PbI2 (P63mc); r2SCAN shifted to the HSE06 gap + SOC; zero-frequency electronic refractive index 2.58; high-frequency dielectric constant 6.64; real part of the complex refractive index at 589 nm 3.00; birefringence in the long-wavelength limit 0.088; birefringence at a wavelength of 589 nm 0.268; photon energy hν at the 1 per micron onset of direct absorption 2.11 eV [experimental value: PbI2 (2H, P-3m1): electronic permittivity = 5.9 (along c); PbI2 (P-3m1): refractive index = 2.7]
CaBr2·4H2O (P-1); r2SCAN+rVV10 shifted to the HSE06 gap; zero-frequency electronic refractive index 1.67; high-frequency dielectric constant 2.78; real part of the complex refractive index at 589 nm 1.69; birefringence in the long-wavelength limit 0.049; birefringence at a wavelength of 589 nm 0.053; Abbe number V_d 45